DFT results

With PBEsol, we obtain for Pd4Ge [P-1] a lowest zone-centre optic mode frequency (negative when imaginary) of 69.75 cm^-1.